DFT results

r²SCAN+rVV10 gives the Nb(110)–KCl(001) interface (remark: this method failed a lab check: a work of adhesion's change between two substrates) a separation work of 0.37 J m⁻², an effective work of adhesion min(W_sep, 2γ_metal) of 0.37 J m⁻² and a contact angle θ of 148 degrees.
r²SCAN+rVV10 predicts that the cubic GeTe(111)/hexagonal ZnS(10-10) [4H polytype] interface has an ideal work of separation (W_sep) of 0.44 J m⁻², a minimum atom–atom distance between film and substrate of 2.42 angstrom and a dipole potential step across the interface of -0.66 eV.
r²SCAN+rVV10 gives I4/mmm TiAl3(112) on R-3m RbLuSe2(10-14) (remark: this method failed a lab check: work of separation) an ideal work of separation (W_sep) of 0.67 J m⁻².
r²SCAN+rVV10 predicts that the orthorhombic FeB(110)/monoclinic ZrO2(111) interface (remark: this method failed a lab check: work of separation) has an ideal work of separation (W_sep) of 1.37 J m⁻².
r²SCAN+rVV10 gives Pm-3m Ni3Ge(110) on P4/nmm PbBrF(001) (remark: this method failed a lab check: work of separation) an ideal work of separation (W_sep) of 1.23 J m⁻².
r²SCAN+rVV10 predicts that the cubic Si(100)/cubic SrZrO3(100) interface has an ideal work of separation (W_sep) of 1.30 J m⁻², a minimum atom–atom distance between film and substrate of 1.70 angstrom and a dipole potential step across the interface of 3.32 eV.
r²SCAN+rVV10 gives the orthorhombic NiSi(011)/cubic CdTe(100) interface (remark: this method failed a lab check: work of separation) an ideal work of separation (W_sep) of 1.16 J m⁻².
r²SCAN+rVV10 gives the 1T-PdTe2(0001)/trigonal MgI2(0001) interface (remark: this method failed a lab check: work of separation) an ideal work of separation (W_sep) of 0.250 J m⁻².
r²SCAN+rVV10 gives the half-Heusler LiZnN(110)/trigonal SiO2(01-11) interface an ideal work of separation (W_sep) of 1.98 J m⁻², a minimum atom–atom distance between film and substrate of 1.68 angstrom and a dipole potential step across the interface of -0.718 eV.
r²SCAN+rVV10 predicts that the cubic FeCo(110)/rhombohedral B(11-20) interface, coincidence cell 2 (remark: this method failed a lab check: work of separation) has an ideal work of separation (W_sep) of 3.19 J m⁻².
r²SCAN+rVV10 gives the cubic La2O3(110)/tetragonal SrS2(100) interface an ideal work of separation (W_sep) of 0.77 J m⁻², a minimum atom–atom distance between film and substrate of 2.36 angstrom and a dipole potential step across the interface of -1.62 eV.
r²SCAN+rVV10 gives F-43m ZnSe(100) on P21/c ZnAs2(100) an ideal work of separation (W_sep) of 0.559 J m⁻², a minimum atom–atom distance between film and substrate of 2.41 angstrom and a dipole potential step across the interface of 0.676 eV.
r²SCAN+rVV10 gives the rhombohedral Bi3Se4(0001)/cubic V3Sb(111) interface an ideal work of separation (W_sep) of 2.84 J m⁻², a minimum atom–atom distance between film and substrate of 2.37 angstrom and a work function difference (Bi3Se4 minus V3Sb) of 1.18 eV.
r²SCAN+rVV10 gives the tetragonal Sn(100)/trigonal Ta2C(01-11) interface an ideal work of separation (W_sep) of 2.39 J m⁻², a minimum atom–atom distance between film and substrate of 2.43 angstrom and a work function difference (Sn minus Ta2C) of -0.49 eV.
r²SCAN+rVV10 gives Fm-3m Rh(100) on P4/nmm SrTiN2(001) (remark: this method failed a lab check: work of separation) an ideal work of separation (W_sep) of 1.89 J m⁻².
r²SCAN+rVV10 gives Fm-3m TiN(100) on Pbam PbZrO3(001) (remark: this method failed a lab check: work of separation) an ideal work of separation (W_sep) of 2.45 J m⁻².
r²SCAN+rVV10 gives the hexagonal LaZn5(10-10)/rhombohedral CdCl2(0001) interface, coincidence cell 2 (remark: this method failed a lab check: work of separation) an ideal work of separation (W_sep) of 0.888 J m⁻².
r²SCAN+rVV10 predicts that the orthorhombic InI(001)/tetragonal BaTiO3(110) interface, coincidence cell 2 has an ideal work of separation (W_sep) of 0.608 J m⁻², a minimum atom–atom distance between film and substrate of 2.16 angstrom and a dipole potential step across the interface of 0.605 eV.
r²SCAN+rVV10 predicts that P63/mmc Zr(0001) on P63/mmc Zr3Al3C5(0001) has an ideal work of separation (W_sep) of 4.21 J m⁻², a minimum atom–atom distance between film and substrate of 2.57 angstrom and a work function difference (Zr minus Zr3Al3C5) of -0.167 eV.
r²SCAN+rVV10 gives the hexagonal MgTe(10-10)/tetragonal SnO2(100) interface an ideal work of separation (W_sep) of 0.856 J m⁻², a minimum atom–atom distance between film and substrate of 1.97 angstrom and a dipole potential step across the interface of -0.159 eV.
r²SCAN+rVV10 gives the rutile RuO2(110)/cubic YbHg(110) interface, coincidence cell 2 an ideal work of separation (W_sep) of 3.26 J m⁻², a minimum atom–atom distance between film and substrate of 2.11 angstrom and a work function difference (RuO2 minus YbHg) of 2.39 eV.
r²SCAN+rVV10 predicts that the tetragonal Zr3Te(110)/cubic SrTiO3(100) interface (remark: this method failed a lab check: work of separation) has an ideal work of separation (W_sep) of 3.08 J m⁻².
r²SCAN+rVV10 gives the cubic Si(110)/orthorhombic Ca2SnO4(101) interface, coincidence cell 2 an ideal work of separation (W_sep) of 1.66 J m⁻², a minimum atom–atom distance between film and substrate of 1.63 angstrom and a dipole potential step across the interface of 1.92 eV.
r²SCAN+rVV10 predicts that the face-centered cubic Ag(100)/half-Heusler HoNiSb(100) interface (remark: this method failed a lab check: work of separation) has an ideal work of separation (W_sep) of 1.94 J m⁻².
r²SCAN+rVV10 predicts that Fm-3m Au(111) on Pnma LaInO3(110) (remark: this method failed a lab check: work of separation) has an ideal work of separation (W_sep) of 0.830 J m⁻².
r²SCAN+rVV10 gives the wurtzite-derived Zn2PN3(100)/hexagonal WS2(0001) interface an ideal work of separation (W_sep) of 0.43 J m⁻², a minimum atom–atom distance between film and substrate of 2.82 angstrom and a dipole potential step across the interface of 0.38 eV.
r²SCAN+rVV10 predicts that the hexagonal HfB2(10-11)/cubic GaSb(110) interface (remark: this method failed a lab check: work of separation) has an ideal work of separation (W_sep) of 1.59 J m⁻².
r²SCAN+rVV10 gives the orthorhombic Fe3Al2Si4(010)/α-Al(111) interface an ideal work of separation (W_sep) of 2.34 J m⁻², a minimum atom–atom distance between film and substrate of 2.36 angstrom and a work function difference (Fe3Al2Si4 minus Al) of -0.0630 eV.
r²SCAN+rVV10 gives the In(101)–NaTaO3(001) interface (remark: this method failed a lab check: a work of adhesion's change between two substrates) a separation work of 0.59 J m⁻², an effective work of adhesion min(W_sep, 2γ_metal) of 0.59 J m⁻² and a contact angle θ of 82 degrees.
r²SCAN+rVV10 predicts that P42/mnm MgF2(100) on R-3m RbLaSe2(10-14) has an ideal work of separation (W_sep) of 0.651 J m⁻², a minimum atom–atom distance between film and substrate of 2.43 angstrom and a dipole potential step across the interface of 1.17 eV.
r²SCAN+rVV10 predicts that the cubic CdF2(110)/tetragonal CuGaS2(110) interface has an ideal work of separation (W_sep) of 1.12 J m⁻², a minimum atom–atom distance between film and substrate of 1.86 angstrom and a dipole potential step across the interface of -1.19 eV.
r²SCAN+rVV10 gives the cubic ZrO2(111)/hexagonal K3Bi(10-10) interface, coincidence cell 2 an ideal work of separation (W_sep) of 0.240 J m⁻², a minimum atom–atom distance between film and substrate of 2.88 angstrom and a dipole potential step across the interface of 0.963 eV.